Calculations on monoclinic LiLa2AsO6 (C2/m) with DFT-r2SCAN yield a cell volume V of 228.2 Å³ and a number of formula units Z of 2.